Computed values

crystal; space group; theory; result
HK₂NO₆S₂; C2/c, #15; r²SCAN; "cell volume V 667.2 Å³; number of atoms in the cell 48"
NiCrF6; R-3; r2SCAN+U; volume of the conventional unit cell (hexagonal axes, 24 atoms) 280.1 Å³
AsCa₅Pt₂; Cmcm, #63; r²SCAN; conventional cell volume (32 atoms) 817.0 Å³
InN₄ScY₂; Cm, #8; MACE-MPA-0 (machine-learned potential); "unit-cell volume (16 atoms) 216.6 Å³; volume per atom 13.54 Å³"
BaBi₂; Cmcm, #63; GGA-PBEsol; conventional cell volume (12 atoms) 422.7 Å³
CCoO₃; R3̄c, #167; r2SCAN+U; "unit-cell volume (hexagonal axes) 281.1 Å³; number of formula units Z 6"
Mo2TiSe6; P-3m1; optB88-vdW; unit cell volume (9 atoms) 193.4 Å³
MgPb₅; I4/mcm, #140; r²SCAN; "unit cell volume 737.3 Å³; number of atoms in the cell 24"
CaO₆PbSrTi; I4̄, #82; r²SCAN; "unit cell volume 257.2 Å³; number of formula units Z 2"
Ir₂Pd; I4/mmm, #139; LDA; unit-cell volume (Z = 2) 83.62 Å³
Fe₅Li₄O₂₄P₆; Pc, #7; r2SCAN+U; "unit cell volume 897.8 Å³; number of atoms in the cell 78; volume per atom 11.51 Å³"
C₂LuTa; R3̄m, #166; GGA-PBEsol; "unit cell volume (hexagonal axes, 12 atoms) 145.8 Å³; volume per atom 12.15 Å³"
AgCuAl2; I-4m2; r²SCAN; "unit cell volume 118.7 Å³; number of formula units Z 2"
Cs₃F₉Ho₂; R3m, #160; r²SCAN; unit cell volume (hexagonal axes, 42 atoms) 879.9 Å³
4H-SZn; -; Stillinger-Weber (force field); cell volume V (8 atoms) 158.0 Å³
ClInS; R3m, #160; vdW-DF3-opt1; "cell volume (hexagonal axes) 242.9 Å³; number of formula units Z 3"
MgMnSnCl6; P-31c; r2SCAN+U+rVV10; "unit cell volume 441.7 Å³; number of atoms in the cell 18; volume per atom 24.54 Å³"
S₅Sn₂Tl₂; C2/c, #15; r2SCAN+rVV10; "unit cell volume 935.6 Å³; number of atoms in the cell 36"
ScCoC2; P4/nmm; GGA-PBE; "cell volume 81.20 Å³; number of formula units Z 2; volume per atom 10.15 Å³"
CaNb2O6; C2/m; GGA-PBEsol; "cell volume V (Z = 2) 245.3 Å³; volume per atom 13.63 Å³"
AcCdOSb; P4/nmm, #129; r²SCAN; unit cell volume (Z = 2) 196.8 Å³
AsGeNa; P3m1, #156; SCAN+rVV10; "unit cell volume 69.00 Å³; number of atoms in the cell 3"
Bi24Cu7FeO48; C2; r2SCAN+U; "unit-cell volume 2454 Å³; number of formula units Z 2; volume per atom 15.34 Å³"
Nb₈Ru; I4/mmm, #139; GGA-PBEsol; "volume of the unit cell 305.2 Å³; number of atoms in the cell 18; volume per atom 16.95 Å³"